{"compound": "Ba6Cm2Mo3O18", "space_group": "P-1", "method": "r2SCAN+U", "volume of the unit cell (58 atoms) [Å³]": 895.5, "volume per atom [Å³]": 15.44}
{"compound": "Al1 Ga1 Zn2", "space_group": "C2/m", "method": "r2SCAN+SOC", "volume of the unit cell [Å³]": 123.8, "number of atoms in the cell": 8, "volume per atom [Å³]": 15.47}
{"compound": "TiTa4Al3", "space_group": "I4/mcm", "method": "r2SCAN", "volume of the unit cell (32 atoms) [Å³]": 537.3}
{"compound": "Ba1 Bi2 Se4", "space_group": "R-3m", "method": "vdW-DF3-opt1", "volume of the unit cell (hexagonal axes) [Å³]": 632.8, "number of atoms in the cell": 21, "volume per atom [Å³]": 30.13}
{"compound": "Mg2 O6 Sr1 Te1", "space_group": "R-3", "method": "PET-OMat-S+D3(BJ) (machine-learned potential)", "volume of the unit cell (hexagonal axes, 30 atoms) [Å³]": 385.2}
{"compound": "PtMoSe3Te", "space_group": "P3m1", "method": "vdW-DF-cx", "volume of the unit cell [Å³]": 129.2, "number of atoms in the cell": 6}
{"compound": "Lu1 O3 Sc1", "space_group": "R-3c", "method": "r2SCAN", "volume of the unit cell (hexagonal axes, 30 atoms) [Å³]": 399.3}
{"compound": "Al3 Ga2 Gd3 Zn1", "space_group": "P-62m", "method": "r2SCAN", "volume of the unit cell (Z = 1) [Å³]": 188.7, "volume per atom [Å³]": 20.97}
{"compound": "Ce2 N3 Th1", "space_group": "P-3m1", "method": "r2SCAN", "volume of the unit cell (Z = 1) [Å³]": 101.5}
{"compound": "F12 Li1 Mn3 Ni1", "space_group": "Fdd2", "method": "r2SCAN+U", "volume of the unit cell [Å³]": 1621, "number of formula units Z": 8}
{"compound": "C1 F1 K1 Mn1 O3", "space_group": "P-6m2", "method": "PET-OMat-S (machine-learned potential)", "remark": "not the ground state", "volume of the unit cell [Å³]": 95.64, "number of formula units Z": 1}
{"compound": "Sc4HfTiIr6", "space_group": "C2/m", "method": "PET-OMat-S (machine-learned potential)", "volume of the unit cell [Å³]": 402.3, "number of formula units Z": 2}
{"compound": "Ba1 Np1 O5 Rb2", "space_group": "Immm", "method": "r2SCAN", "volume of the unit cell [Å³]": 347.8, "number of atoms in the cell": 18}
{"compound": "Cu1 Ga1 Pt14", "space_group": "Amm2", "method": "r2SCAN", "volume of the unit cell [Å³]": 481.3, "number of atoms in the cell": 32}
{"compound": "ScAl2N3", "space_group": "P3m1", "method": "LDA", "volume of the unit cell (6 atoms) [Å³]": 68.28, "volume per atom [Å³]": 11.38}
{"compound": "Li2 O1 S1", "space_group": "P63mc", "method": "PBEsol", "volume of the unit cell [Å³]": 96.50, "number of atoms in the cell": 8}
{"compound": "H2 Se1 Sr2", "space_group": "I4/mmm", "method": "r2SCAN", "volume of the unit cell (Z = 2) [Å³]": 202.6}
{"compound": "C3 Ga3 V4 Y2", "space_group": "C2/c", "method": "r2SCAN", "volume of the unit cell [Å³]": 668.2, "number of atoms in the cell": 48}
{"compound": "CrV3O6", "space_group": "R3", "method": "PET-OMat-S (machine-learned potential)", "volume of the unit cell (hexagonal axes, 30 atoms) [Å³]": 319.2}
{"compound": "Ga1 Ni1 Rh1 Zr1", "space_group": "F-43m", "method": "r2SCAN", "volume of the unit cell [Å³]": 238.3, "number of formula units Z": 4, "volume per atom [Å³]": 14.89}
{"compound": "Ba3 Cd1 Rh6 Zn2", "space_group": "C2/m", "method": "HISS", "volume of the unit cell [Å³]": 576.7, "number of formula units Z": 2}
{"compound": "Mn3 Ni8 Pt1", "space_group": "C2/m", "method": "MACE-MPA-0 (machine-learned potential)", "volume of the unit cell (24 atoms) [Å³]": 286.5}
{"compound": "H1 Se1 Tl1", "space_group": "Cmc21", "method": "r2SCAN", "volume of the unit cell [Å³]": 299.8, "number of atoms in the cell": 12}
{"compound": "Al2 Hf1 Zn1", "space_group": "Cmmm", "method": "WC", "volume of the unit cell (8 atoms) [Å³]": 129.5, "volume per atom [Å³]": 16.18}